Within DFT (r2SCAN), BiVO4 in Pbcn, No. 60 is found to have a bulk modulus B0 of 89 GPa. Measurements on BiVO4 (C2/c) find a bulk modulus of 150 GPa.

NbO2 in P2_1/c, No. 14 was studied in r2SCAN+SOC (remark: The undoped crystal's own electrons and holes change the coefficient by 10 μV/K or more up to 10¹⁸ per cm³ at 300 K, up to 10²⁰ at 600 K and up to 10²¹ at 900 K, and the second set's often at heavier doping and lower temperature too. Those values, of which some even have their sign reversed, hang on the gap, and on giving electrons and holes the same relaxation time. r2SCAN usually makes a gap too narrow. HSE06 gives these bands a gap of 0.99 eV), where its intrinsic Seebeck coefficient along the direction of highest electrical conductivity at 300 K equals -219 uV/K, its intrinsic Seebeck coefficient along the direction of highest electrical conductivity at 600 K equals -128 uV/K, its intrinsic Seebeck coefficient along the direction of highest electrical conductivity at 900 K equals -79 uV/K, its Seebeck coeff. (intrinsic, 2nd most conductive direction, 300 K) equals -500 uV/K, its Seebeck coeff. (intrinsic, 2nd most conductive direction, 600 K) equals -313 uV/K and its Seebeck coeff. (intrinsic, 2nd most conductive direction, 900 K) equals -229 uV/K.

NaTiSi2O6 in P-1 was studied in r2SCAN+U, where its electric field gradient Vzz at Na equals 1.31 ×10²¹ V/m², its quadrupole asymmetry parameter for sodium equals 0.34, its magnitude of CQ(Na) equals 3.30 MHz, its Na NQR frequency ν_NQR (highest line) equals 1.68 MHz, its electric field gradient Vzz at Ti equals 6.80 ×10²¹ V/m² and its quadrupole asymmetry parameter for titanium equals 0.26.

Y3Mg3Co in Fd-3m, No. 227 was studied in DFT (r2SCAN), where its ε2^inter(0.5 eV) equals 115, its ε2^inter(0.75 eV) equals 61, its ε2^inter(1 eV) equals 37, its ε2^inter(1.25 eV) equals 21, its ε2^inter(1.5 eV) equals 19 and its ε2^inter(2 eV) equals 13.